First-principles data

| crystal | space group | functional | result |
|---|---|---|---|
| O8Si3Sn | C2 | DFT (PBEsol) | unit cell volume 371.1 Å³; number of formula units Z 2; volume per atom 15.46 Å³ |
| CoPt3 | Pm-3m | TPSS | unit cell volume (Z = 1) 57.76 Å³; volume per atom 14.44 Å³ |
| NSTa3W | P4mm | r2SCAN+rVV10 | unit cell volume 89.58 Å³; number of formula units Z 1 |
| C2La6N | C2/m | r2SCAN+rVV10 | unit cell volume (Z = 2) 485.3 Å³ |
| O4Rb4Rh | I4/m | DFT (r2SCAN) | unit cell volume (18 atoms) 424.4 Å³ |
| CdV2O5Cl2 | P21/m | r2SCAN+rVV10 | unit cell volume 335.4 Å³; number of formula units Z 2 |
| Mg7ZnO8 | R-3m | PET-OMat-S+D3(BJ) (machine-learned potential) | unit cell volume (hexagonal axes) 452.1 Å³; number of formula units Z 3 |
| CKN | Amm2 | DFT (r2SCAN) | unit cell volume 117.2 Å³; number of formula units Z 2 |